{"formula": "Sc-Pd-Zn compound ScPdZn", "sg": "Cmcm", "xc": "DFT (r2SCAN)", "bulk elastic modulus [GPa]": 114}
{"formula": "HgC4H10S2", "sg": "C2/c", "xc": "r²SCAN+D4", "bulk elastic modulus [GPa]": 10}
{"formula": "V2Fe3Si", "sg": "P63/mmc", "xc": "DFT (r2SCAN)", "bulk elastic modulus [GPa]": 156}
{"formula": "La-In compound LaIn5", "sg": "Immm", "xc": "DFT (r2SCAN)", "bulk elastic modulus [GPa]": 51}